First-principles data

Al3P2N (Imm2) by LDA → cell volume V (Z = 2) 192.8 Å³
Mg3Pb2S6Sn (#156) by HSE06 → cell volume V (12 atoms) 258.7 Å³